Calculations on ScIrGa (#62) with GGA-PBE yield a volume of 17.3 Å³/atom. Calculations on CsCrF₃ (#15) with r2SCAN+U yield a volume of 19.6 Å³/atom. With r²SCAN, we obtain for HfSi₅Ge₆ (#5) (remark: without LO-TO splitting) a top optical phonon of 395 cm-1. With r2SCAN+rVV10, we obtain for 2H-CuGaO₂ (#194) a density of 6.36 g/cm³, an energy above competing phases of -12 meV/atom and a cohesive energy of 4.77 eV/atom. As measured, CuGaO2 (R-3m) has a density of 6.034 g/cm³ (X-ray). With a learned potential, at 300 K with vibrations, on a structure that the potential relaxed and DFT didn't, we obtain for KPd₅P₃ (#63) a volume at 300 K with vibrations by a learned potential of 17.03 Å³ per atom. Calculations on NbAlN₂ (#156) with r²SCAN yield an energy of formation of -1.03 eV/atom. Calculations on zinc-blende InP (F-43m) (+2% uniaxial strain along [111]) with PET-OMat-S+D3(BJ) (machine-learned potential) yield a lowest optical phonon at the zone centre (negative if imaginary) of 290.1 cm⁻¹. With rev-vdW-DF2, we obtain for an ultrathin sheet of PbGePBr (#31) (1 layer) a cleavage energy of 0.33 J/m2.